{"formula": "YS2", "sg": "P21/c", "xc": "DFT (r2SCAN)", "K/μ": 1.78, "P-wave velocity V_P [km s⁻¹]": 5.95, "transverse sound velocity [km s⁻¹]": 3.37, "mean sound speed [km s⁻¹]": 3.75, "Debye temperature [K]": 410, "minimal lattice thermal conductivity (k_min) [W m⁻¹ K⁻¹]": 0.95}
{"formula": "NaVO2", "sg": "R-3m", "xc": "DFT (r2SCAN)", "bulk modulus K [GPa]": 128}
{"formula": "LuRhGe", "sg": "Pnma", "xc": "DFT (r2SCAN)", "mean net atomic charge of Lu from Bader analysis [e]": 1.65, "mean net atomic charge of Rh from Bader analysis [e]": -1.10, "mean net atomic charge of Ge from Bader analysis [e]": -0.55}
{"formula": "half-Heusler TiPdGe", "xc": "PET-OMat-S (machine-learned potential)", "isotropic aggregate V_P [km s⁻¹]": 5.414, "transverse acoustic velocity v_T in polycrystalline form [km s⁻¹]": 2.788, "Debye temperature from elastic constants [K]": 357.1}
{"formula": "Ag2In2Se3S", "sg": "C2", "case": "Cr on In's site", "xc": "r²SCAN+rVV10 with HSE06 band edges", "emission linewidth at 300 K for electron capture by the +1 charge state [eV]": 0.28}
{"formula": "CrGe2F6", "sg": "C2/c", "xc": "r²SCAN with spin–orbit coupling", "μ_orb of Cr (spins ∥ b) [μB]": -0.032}
{"formula": "glassy Al25Hf12.5O62.5", "case": "point defect As_Hf, averaged over sites", "xc": "hybrid DFT (HSE06)", "remark": "this method failed its lab check; a learned potential made the glass", "Anderson effective correlation energy U for the 0 charge state [eV]": -0.87}
{"formula": "Ba3Pd2Ga2", "sg": "Immm", "xc": "DFT (r2SCAN)", "bulk modulus K [GPa]": 35}
{"formula": "Y2Ni2Sn", "sg": "Immm", "case": "(011) slab, outermost layer YNi, subsurface Sn", "xc": "DFT (r2SCAN)", "direction-averaged surface stress (tensile positive) [N/m]": 0.9}
{"formula": "ordered Sb2Se1.5S1.5", "sg": "Pmc21", "case": "point defect S_i", "xc": "r²SCAN+rVV10 with HSE06 band edges", "zero-phonon line for electron capture in charge state +2 [eV]": 0.91, "lattice relaxation energy for electron capture by the +2 charge state [eV]": 0.19, "mean energy of the phonons coupled to electron capture by a center of charge +2 [meV]": 20, "lower-bound estimate of the Huang–Rhys parameter S for electron trapping in charge state +2": 9.7, "classical NMP barrier (e⁻ capture, initial charge state +2) [eV]": 0.67, "vertical emission energy for radiative electron capture by the +2 state [eV]": 0.72}
{"formula": "La3Ni8Al", "sg": "R3m", "xc": "DFT (r2SCAN)", "3p orbital population per Al atom (occupied states)": 2.1, "mean energy of the filled aluminum 3p states measured from the Fermi level [eV]": -3.41}
{"formula": "Rb3Y2InO6", "sg": "C2/m", "xc": "DFT (r2SCAN)", "mean Rb Bader volume [Å^3]": 22.3, "mean Y Bader volume [Å^3]": 12.7, "mean In Bader volume [Å^3]": 12.8, "mean O Bader volume [Å^3]": 15.6}
{"formula": "Ti2NbAl3", "sg": "P-3m1", "case": "(11-20) slab, d_slab = 6.8 Å", "xc": "DFT (r2SCAN)", "near-Fermi-level density of states (DOS, window half-width ≈ 0.2 eV) [states/eV per atom]": 0.903}
{"formula": "Y2Pt12Si7", "sg": "P-3", "xc": "DFT (r2SCAN)", "4d orbital population per Y atom (occupied states)": 2.1, "mean energy of the filled yttrium 4d states measured from the Fermi level [eV]": -3.46, "5d orbital population per Pt atom (occupied states)": 9.0, "mean energy of the filled platinum 5d states measured from the Fermi level [eV]": -4.39, "3p orbital population per Si atom (occupied states)": 2.9, "mean energy of the filled silicon 3p states measured from the Fermi level [eV]": -5.16}
{"formula": "AgGaSnS4", "sg": "I-4", "xc": "DFT (r2SCAN)", "E_form [eV per atom]": -0.5}
{"formula": "BaZrNbSe5", "sg": "P-1", "xc": "DFT (r2SCAN)", "density [g/cm^3]": 5.46, "E_compound − E_competing phases [meV/atom]": 62, "cohesive energy per atom [eV per atom]": 4.88, "D(E_F) [per eV per atom]": 0.20}
{"formula": "BaYRh4", "sg": "F-43m", "xc": "DFT (r2SCAN)", "EFG V_zz (Ba) [×10²¹ V/m²]": 0.00, "EFG V_zz (Y) [×10²¹ V/m²]": 0.00, "EFG V_zz (Rh) [×10²¹ V/m²]": -5.41, "asymmetry parameter of the electric field gradient at Rh": 0.00}
{"formula": "Tb2Au2Sn", "sg": "P4/mbm", "xc": "DFT (r2SCAN)", "plasma energy ħω_p [eV]": 4.32, "Fermi-surface rms average of v_F [×10⁵ m/s]": 6.65, "ρ_0 × λ [×10⁻¹⁶ Ω m²]": 18.5, "smallest intraband plasma frequency [eV]": 3.16, "maximum plasma frequency [eV]": 6.00, "product of resistivity and electron mean free path along the most favourable axis [×10⁻¹⁶ Ω m²]": 9.55}
{"formula": "Li8Pb2Mn2O11", "sg": "P1", "xc": "r²SCAN+U", "net magnetic moment μ [μB/atom]": 0.0}
{"formula": "CaCo2Ga3", "sg": "Cmcm", "case": "(100) surface, ending in CaGa over Ga", "xc": "DFT (r2SCAN)", "WF [eV]": 3.6}
{"formula": "ScHf4N5", "sg": "R-3m", "case": "(10-17) slab", "xc": "DFT (r2SCAN)", "surface energy σ [J m-2]": 1.8}
{"formula": "Ge(110) covered by Au3In", "xc": "r²SCAN with HSE06 band edges", "remark": "this method failed its lab check", "Schottky barrier height for electrons [eV]": 0.66, "Schottky barrier height for holes [eV]": 0.00}
{"formula": "Nb7Zn6", "sg": "R-3m", "xc": "DFT (r2SCAN)", "E_form [eV per atom]": -0.1}
{"formula": "KReO2F4", "sg": "P-421m", "xc": "r²SCAN with spin–orbit coupling", "hole-band spin splitting [meV]": 0.00, "spin splitting of the conduction band [meV]": 71}
{"formula": "Zr2TaNi", "sg": "P4/mmm", "xc": "DFT (r2SCAN)", "mean Zr Bader volume [Å^3]": 15.5, "mean Ta Bader volume [Å^3]": 24.4, "mean Ni Bader volume [Å^3]": 18.3}
{"formula": "CrB-type ScSi", "xc": "DFT (PBEsol)", "V/N [A^3/atom]": 18}
{"formula": "La2InTe", "sg": "Cmcm", "xc": "PET-MAD-S 1.6 (machine-learned potential)", "remark": "without LO-TO splitting", "highest optical phonon frequency at Γ [cm⁻¹]": 149}
{"formula": "La2Pd4AgAl3", "sg": "P-4m2", "xc": "DFT (r2SCAN)", "remark": "metallic, and in good metals electrons carry most of the heat", "K/μ": 5.44, "P-wave velocity V_P [km s⁻¹]": 4.13, "transverse sound velocity [km s⁻¹]": 1.59, "mean sound speed [km s⁻¹]": 1.80, "Debye temperature [K]": 197, "minimal lattice thermal conductivity (k_min) [W m⁻¹ K⁻¹]": 0.55}
{"formula": "NiPdF6", "sg": "R-3", "xc": "r²SCAN+U", "V/N [A^3/atom]": 12}
{"formula": "CoAg3Zn4", "sg": "P4/mmm", "xc": "DFT (r2SCAN)", "ρλ along the worst axis [×10⁻¹⁶ Ω m²]": 24.1}
{"formula": "ZnIn2Se4", "case": "point defect Cu_Zn in a sheet, site fraction 1/4", "xc": "r²SCAN+D3(BJ)", "remark": "doubtful: the moment doesn't fit the electron count, so bands are partly filled on this k-mesh", "M_tot per cell [μB]": 0.778, "largest single-site spin moment (m_max) [μB]": 0.229}
{"formula": "Ga5Al2SbAs6", "sg": "R3m", "case": "+2% uniaxial strain along [11-20]", "xc": "DFT (r2SCAN)", "lowest optical phonon frequency at Γ (imaginary shown as negative) [cm⁻¹]": 33.37}